Computed values

Calculations on MnFe$_{2}$ReO$_{6}$ (R3, #146) with r²SCAN+U yield a ρ of 6.91 g cm⁻³.

Calculations on LiPdCu2 (P4/mmm) with DFT-r2SCAN yield a ρ of 8.07 g cm⁻³, a signed distance to the hull of all other phases (positive above) of 10 meV per atom, a cohesive energy E$_{c}$ of 3.56 eV/atom and a DOS at E$_{F}$ of 0.28 per eV per atom.

With r²SCAN+rVV10, we obtain for Ba$_{2}$P$_{7}$Cl (P2$_{1}$/m, #11) a ρ of 3.47 g cm⁻³, a signed distance to the hull of all other phases (positive above) of -12 meV per atom and a cohesive energy E$_{c}$ of 4.06 eV/atom.

With DFT-PBE, we obtain for CaCrO3 (Pnma) a ρ of 4.38 g cm⁻³, a cohesive energy E$_{c}$ of 5.48 eV/atom and a DOS at E$_{F}$ of 0.61 per eV per atom.

Calculations on CsRbAu$_{2}$Cd (Imm2, #44) with DFT-PBE yield a ρ of 7.08 g cm⁻³, a signed distance to the hull of all other phases (positive above) of 20 meV per atom, a cohesive energy E$_{c}$ of 1.90 eV/atom and a DOS at E$_{F}$ of 0.43 per eV per atom.

With DFT-r2SCAN, we obtain for ScMn$_{3}$B$_{2}$ (P6/mmm, #191) a ρ of 5.61 g cm⁻³, a signed distance to the hull of all other phases (positive above) of 92 meV per atom, a cohesive energy E$_{c}$ of 4.71 eV/atom and a DOS at E$_{F}$ of 0.47 per eV per atom.

Calculations on LiSc$_{2}$Mg$_{2}$Ti$_{2}$C (R$\bar{3}$m, #166) with DFT-PBEsol yield a ρ of 2.83 g cm⁻³ and a DOS at E$_{F}$ of 1.14 per eV per atom.

With DFT-r2SCAN, we obtain for Zr2P2SeS (P4mm) a ρ of 5.15 g cm⁻³, a cohesive energy E$_{c}$ of 5.28 eV/atom and a DOS at E$_{F}$ of 0.22 per eV per atom.